According to DFT (LDA), MnPd$_2$Pb (space group Fm$\bar{3}$m, no. 225) has a total magnetic moment per atom of 1.05 μB per atom.
According to DFT-r2SCAN, SmCr$_2$Si$_2$ (space group P4/nmm, no. 129) (remark: 4f moments left out) has a total magnetic moment per atom of 0.00 μB per atom.
At the DFT-r2SCAN level, Sr$_8$Sc (space group I4/mmm, no. 139) shows a total magnetic moment per atom of 0.00 μB per atom.
At the r2SCAN+rVV10 level, V$_3$S$_2$Te$_4$ (space group P3m1, no. 156) (ferromagnetic (11$\bar{2}$0) planes stacked antiferromagnetically) shows a total magnetic moment per atom of 0.00 μB per atom.
According to DFT (LDA), CrRh$_6$Sn (space group P4/mmm, no. 123) has a total magnetic moment per atom of 0.03 μB per atom.
According to r2SCAN+rVV10, Al2AmSe4 (space group Cccm) has a total magnetic moment per atom of 1.00 μB per atom.
According to DFT-r2SCAN, Mn$_5$CoSn$_6$ (space group Immm, no. 71) has a total magnetic moment per atom of 1.09 μB per atom.
According to WC, NiCu (space group P3m1, no. 156) (at p = 2 GPa) has a total magnetic moment per atom of 0.20 μB per atom.
According to DFT-r2SCAN, Ba$_8$Ag$_2$As (space group Cm, no. 8) has a total magnetic moment per atom of 0.05 μB per atom.
According to DFT-r2SCAN, Na$_2$AgF$_4$ (space group P2$_1$/c, no. 14) has a total magnetic moment per atom of 0.00 μB per atom.
According to MS-PBEl, V$_2$MoO$_6$ (space group P$\bar{3}$1m, no. 162) (using the Nb$_2$MoO$_6$ cell parameters) has a total magnetic moment per atom of 0.44 μB per atom.
According to r2SCAN+rVV10, TlBiW$_2$O$_8$ (space group C2/c, no. 15) has a total magnetic moment per atom of 0.00 μB per atom.
According to r2SCAN+U, A-site-ordered perovskite GdCu$_3$Fe$_4$O$_{12}$ has a total magnetic moment per atom of 0.00 μB per atom.
According to LDA (VWN), Fe$_2$RuNi$_2$Cu (space group C2, no. 5) (parallel spins) has a total magnetic moment per atom of 0.74 μB per atom.
At the MN15-L level, NbMoRuCo (space group F$\bar{4}$3m, no. 216) (+1.2% axial strain in the [111] direction) shows a total magnetic moment per atom of 0.85 μB per atom.
According to DFT-r2SCAN, Sc$_4$ZnGa (space group C2/m, no. 12) has a total magnetic moment per atom of 0.00 μB per atom.
According to DFT-r2SCAN, La5Co2Te (space group I4/mcm) has a total magnetic moment per atom of 0.03 μB per atom.
According to DFT (LDA), Co$_2$Pt$_2$PdNi (space group P4mm, no. 99) (+1.5% (001) biaxial strain) has a total magnetic moment per atom of 0.90 μB per atom.
According to DFT-r2SCAN, LaFe$_2$Al$_3$ (space group Cmcm, no. 63) has a total magnetic moment per atom of 0.00 μB per atom.
According to r2SCAN+U+rVV10, Tl$_2$WCl$_6$ (space group I4/mmm, no. 139) has a total magnetic moment per atom of 0.00 μB per atom.
According to PBEsol+SOC, MnSiO3 (space group R-3) has a total magnetic moment per atom of 0.00 μB per atom.
According to r2SCAN+rVV10, Rb$_3$NaU$_3$Se$_8$ (space group C2/m, no. 12) has a total magnetic moment per atom of 0.40 μB per atom.
According to AM05, Mn2N (space group Pnnm) has a total magnetic moment per atom of 1.39 μB per atom.
At the DFT-r2SCAN level, CeMgPt (space group P-62m) shows a total magnetic moment per atom of 0.40 μB per atom.
According to HSE06+D3, Ga$_{12}$TeS$_{11}$ (space group P31m, no. 157) has a total magnetic moment per atom of 0.00 μB per atom.
According to DFT-r2SCAN, MgS (space group P4/m, no. 83) has a total magnetic moment per atom of 0.00 μB per atom.
At the DFT-r2SCAN level, MnNi$_4$Pt$_7$ (space group P$\bar{1}$, no. 2) shows a total magnetic moment per atom of 0.83 μB per atom.
According to DFT-HSE06, Cu2NiPt (space group P4/mmm) (on the lattice of Cu2NiCo) has a total magnetic moment per atom of 0.25 μB per atom.
At the r2SCAN+U level, MgV$_4$O$_{10}$ (space group P$\bar{1}$, no. 2) shows a total magnetic moment per atom of 0.00 μB per atom.
According to DFT-r2SCAN, the (110) surface of Y3Co2Ni (space group P4/mmm) (9.4 Å film) has a total magnetic moment per atom of 0.21 μB per atom.
According to HSE06+D3, Cu2ZnSiSe2S2 (space group C2) has a total magnetic moment per atom of 0.00 μB per atom.
According to DFT-r2SCAN, MgZr$_2$Zn$_6$ (space group P6/mmm, no. 191) has a total magnetic moment per atom of 0.00 μB per atom.